Calculated properties

Cd2SeS (I-42d) (temperature: 300, bands: hse06, carriers: electrons, doping: 19) was studied in phonons at Γ and the response to a field (r²SCAN+rVV10), where its static dielectric constant used in AMSET equals 9.4 and its effective POP energy equals 30 meV.

Within phonons at Γ and the response to a field (r²SCAN+rVV10), BiGeTe3 (P-31m) is found to have a static dielectric constant used in AMSET of 28.4 and an effective POP energy of 14 meV.